DFT results

KCu2TcBr8 [P-1, #2]
functional: r2SCAN+rVV10
conventional cell volume: 344.6 Å³
number of formula units Z: 1

Y3ScC2 [R-3m, #166]
functional: DFT (r2SCAN)
conventional cell volume (hexagonal axes, Z = 6): 785.4 Å³